Calculated properties

| formula | symmetry | theory | remark | ratio of bulk to shear moduli (K/G) | longitudinal sound velocity [km s⁻¹] | transverse elastic wave velocity v_t [km s⁻¹] | average elastic wave velocity v_m [km s⁻¹] | Debye temperature θ_D [K] | κ_min [W m-1 K-1] |
|---|---|---|---|---|---|---|---|---|---|
| Y3RuSn3 | C2/m | r2SCAN | metallic, and in good metals electrons carry most of the heat | 2.23 | 4.35 | 2.31 | 2.58 | 262 | 0.58 |
| Ca2Ag3InGa4 | P-4m2 | r2SCAN | metallic, and in good metals electrons carry most of the heat | 3.04 | 3.85 | 1.84 | 2.07 | 223 | 0.55 |
| LaRuPdSi2 | #119 | r2SCAN | metallic, and in good metals electrons carry most of the heat | 1.61 | 5.61 | 3.27 | 3.63 | 413 | 0.99 |
| YCuAu | #63 | r2SCAN | metallic, and in good metals electrons carry most of the heat | 2.75 | 3.73 | 1.85 | 2.07 | 229 | 0.57 |
| Sn3AsP2 | #139 | r2SCAN | metallic, and in good metals electrons carry most of the heat | 1.67 | 4.78 | 2.76 | 3.06 | 324 | 0.73 |
| Sc4MgNi | #216 | r2SCAN | metallic, and in good metals electrons carry most of the heat | 2.82 | 5.39 | 2.64 | 2.97 | 318 | 0.77 |
| Ca2In2Ga | C2/m | r2SCAN | metallic, and in good metals electrons carry most of the heat | 1.57 | 4.13 | 2.43 | 2.69 | 268 | 0.56 |
| Sc4Ni2Al | #194 | r2SCAN | metallic, and in good metals electrons carry most of the heat | 2.45 | 5.69 | 2.93 | 3.28 | 371 | 0.93 |